Computed values

formula	symmetry	functional	remark	total magnetic moment per formula unit [μB]
HfSmSi	I4/mmm	GGA-PBEsol	another spin order may be lower	6.28